Calculated properties

r²SCAN predicts that ZnCaLi2F6 (space group #146) has an E_g (r2SCAN, no SOC) of 6.46 eV.